Simulation summary

1. monoclinic Pt₃Ag₂Cu₂ (C2/m, monoclinic): EAM (force field) cell volume (Z = 2) 197.7 Å³
2. orthorhombic CaPtGeSi₂ (Fmm2, orthorhombic): MACE-MPA-0 (machine-learned potential) cell volume (Z = 4) 373.1 Å³, volume per atom 18.65 Å³
3. rhombohedral Ga₈As₃Sb₅ (R3m, rhombohedral): PBEsol cell volume (hexagonal axes) 1265 Å³, number of formula units Z 3
4. double perovskite tricalcium tungstate: r²SCAN cell volume 256.4 Å³, number of atoms in the cell 20
5. orthorhombic Al₃BC₃ (Imm2, orthorhombic): r²SCAN cell volume (Z = 2) 142.9 Å³
6. tetragonal Ti₄RuHg (P4/mmm, tetragonal): PBEsol cell volume 97.50 Å³, number of formula units Z 1
7. tetragonal zinc indate (P4₁22, tetragonal): r²SCAN cell volume (28 atoms) 353.4 Å³
8. cubic NbCo₂ (Fd3̄m, cubic): PET-OMat-S (machine-learned potential) cell volume 303.5 Å³, number of formula units Z 8
9. trigonal Ba₂SeH₂ (P3̄m1, trigonal): PBE0-1/3 cell volume (5 atoms) 135.7 Å³, volume per atom 27.13 Å³
10. orthorhombic monocalcium gallate (Pna2₁, orthorhombic): PBE cell volume (Z = 8) 759.4 Å³
11. orthorhombic MgAgP (Fddd, orthorhombic): r2SCAN+rVV10 cell volume 983.0 Å³, number of formula units Z 16
12. monoclinic ScInZn₂Rh₂O₈ (C2/m, monoclinic): vdW-DF2 cell volume 355.0 Å³, number of formula units Z 2